formula  symmetry  functional  remark  magnetic moment [μB per formula unit]
CrSb2  Fdd2  DFT-PBEsol  -  0.00
Cd3Se4Zn  P-43m  r²SCAN+rVV10  -  0.00
Co2CuSe3  Pnma  r²SCAN+rVV10  -  0.00
COsW2  R-3m  DFT-PBEsol  -  0.00
FeNbNi2  P4/mmm  DFT-PBEsol  -  0.80
CuLaMg4  P-62m  revTPSS  -  0.00
ZrPd2Zn  P63/mmc  DFT-r2SCAN  -  0.00
PdAuCd2  Fm-3m  DFT-PBEsol  -  0.00
BGe11Mn11O36Sc  P1  DFT-HSE06  the magnetic order is undecided  5.00
FePd6Zn5  C2/m  DFT-HSE06  other calculations of this phase find no net moment  3.75
AlFeLa2O6  P4/mmm  SCAN  doubtful; another spin order may be lower  2.48
thallium oxychloride (TlOCl)  Pmmn  HSE06+D3  -  0.00